[DFT (r2SCAN)] GdCl3 [P63/m]: band-gap shift per unit pressure = 77.5 meV/GPa, theoretical slope of Eg versus the natural logarithm of volume = -2.66 eV, theoretical direct band gap deformation potential ∂Eg,dir/∂ln V = -2.68 eV, d ln M/d ln V = 0.00, bulk modulus B = 34.3 GPa